| crystal | symmetry | functional | remark | B/G ratio | v_l [km/s] | transverse wave speed c_T [km/s] | mean sound speed [km/s] | Debye temperature T_D [K] | glass limit of κ_lat [W/(m·K)] |
|---|---|---|---|---|---|---|---|---|---|
| Hf6ZnSn2 | P-62m | r2SCAN meta-GGA | metallic, and in good metals electrons carry most of the heat | 1.79 | 4.23 | 2.39 | 2.66 | 286 | 0.65 |
| VRu3P2 | Pmc2_1, #26 | r2SCAN meta-GGA | metallic, and in good metals electrons carry most of the heat | 2.17 | 6.67 | 3.57 | 3.98 | 503 | 1.4 |
| alpha-Tb2S3 | - | r2SCAN meta-GGA | - | 2.08 | 4.74 | 2.57 | 2.86 | 305 | 0.70 |
| NbPtAl | P6_3/mmc, #194 | r2SCAN meta-GGA | metallic, and in good metals electrons carry most of the heat | 3.43 | 4.99 | 2.29 | 2.58 | 306 | 0.85 |
| Zr4Rh2N | Fd-3m | r2SCAN meta-GGA | metallic, and in good metals electrons carry most of the heat | 2.66 | 5.68 | 2.84 | 3.19 | 369 | 0.96 |
| MgTa2O6 | P321 | r2SCAN meta-GGA | - | 1.82 | 6.67 | 3.76 | 4.18 | 560 | 1.6 |
| ScMg2Pt | Cmcm, #63 | r2SCAN meta-GGA | metallic, and in good metals electrons carry most of the heat | 2.67 | 4.47 | 2.23 | 2.51 | 275 | 0.68 |
| YPTeSe3 | P-1 | r²SCAN+rVV10 | - | 2.45 | 2.86 | 1.47 | 1.65 | 162 | 0.35 |